Simulation summary

We ran r2SCAN on Mg2TcO4 (#44) and found that its cell volume (28 atoms) is 304.6 Å³.
We ran r²SCAN+rVV10 on CuVCl3 (#176) and found that its volume of the conventional unit cell (10 atoms) is 201.3 Å³ and its volume per atom is 20.13 Å³.
We ran PET-OMAD-S (machine-learned potential) on TaW3 (#221) and found that its volume of the conventional unit cell is 66.02 Å³, its number of formula units Z is 1 and its volume per atom is 16.50 Å³.
When CaScMg2Si2 (#31) is calculated with r2SCAN, the unit cell volume (12 atoms) is 250.2 Å³.
We ran HSE06 on CuIrS2 (#12) and found that its unit-cell volume is 269.9 Å³ and its number of atoms in the cell is 16.
When Cu2CdTiTe4 (#121) is calculated with AM05, the volume of the conventional unit cell (16 atoms) is 461.4 Å³ and the volume per atom is 28.84 Å³.
When Mn2NCl (#33) is calculated with r²SCAN+rVV10, the unit cell volume (Z = 4) is 270.2 Å³.
When TaNbO5 (#26) is calculated with PBE, the cell volume V (Z = 2) is 249.8 Å³.
We ran r²SCAN+rVV10 on CsPt2Se3 (R-3m) and found that its unit-cell volume (hexagonal axes) is 1004 Å³ and its number of formula units Z is 6.
We ran GFN1-xTB (tight binding) on GeSi9 (#160) and found that its volume of the unit cell (hexagonal axes) is 665.6 Å³, its number of formula units Z is 3 and its volume per atom is 22.19 Å³.
When Ga8Sb3Se8 (#147) is calculated with r²SCAN+D4, the volume of the conventional unit cell is 1047 Å³ and the number of formula units Z is 2.
When TiTa2NiSi4 (#6) is calculated with PBEsol, the cell volume V (8 atoms) is 114.7 Å³.
When MoSi2-type Hf2Cu (I4/mmm) is calculated with AM05, the unit cell volume (Z = 2) is 107.3 Å³.
We ran r2SCAN on Li3Cr2NpS6 (#12) and found that its volume of the conventional unit cell (Z = 2) is 423.4 Å³.
We ran r²SCAN+U on MgNiO2 (#10) and found that its unit-cell volume is 295.0 Å³, its number of formula units Z is 8 and its volume per atom is 9.220 Å³.
When HfNH (#216) is calculated with PET-OMAD-S (machine-learned potential), the cell volume is 118.8 Å³ and the number of atoms in the cell is 12.
When ordered Hf1.5Zr1.5O (#5) is calculated with SevenNet-l3i5 (machine-learned potential), the unit cell volume is 286.8 Å³ and the number of atoms in the cell is 16.
When pectolite (NaCa2Si3O8(OH)) is calculated with r2SCAN, the unit cell volume is 382.7 Å³ and the number of formula units Z is 2.
We ran r2SCAN on ordered W0.5Mo0.5 (#65) and found that its volume of the unit cell (4 atoms) is 63.12 Å³.
We ran r2SCAN on Ti2Ru5Al3 (#10) and found that its unit cell volume (10 atoms) is 137.2 Å³.
We ran MACE-MPA-0 (a learned potential that was trained on PBE), at its own relaxed structure and not DFT's on As2O5 (#19) and found that its unit-cell volume is 362.6 Å³ and its number of formula units Z is 4.
When ZnSnO2 (I4mm) is calculated with PBE+D3(BJ), the conventional cell volume (Z = 2) is 132.9 Å³.
When LiY2C3O9F (#187) is calculated with LDA, the unit cell volume is 158.7 Å³, the number of formula units Z is 1 and the volume per atom is 9.921 Å³.
When Rh5Cu (P4/mmm) is calculated with r2SCAN, the volume of the unit cell is 80.42 Å³, the number of formula units Z is 1 and the volume per atom is 13.40 Å³.